Computed values

* cubic Li3UN3 (Pm-3m): r2SCAN + spin-orbit coupling spin-orbit split-off energy 0.009 eV, energy separation of the spin-split valence bands 0.00 meV, spin-splitting parameter α of the valence band 0.00 eV Å, conduction-band spin splitting 0.00 meV, spin-splitting parameter α of the conduction band 0.00 eV Å
* ZnInGaSe2S2 (C2): r2SCAN + spin-orbit coupling spin-orbit split-off energy 0.24 eV, energy separation of the spin-split valence bands 0.00 meV, spin-splitting parameter α of the valence band 0.18 eV Å, conduction-band spin splitting 0.00 meV, spin-splitting parameter α of the conduction band 0.15 eV Å